Simulation summary

Sn6SiO8 [F-43m] by HSE → theoretical energy gap 2.07 eV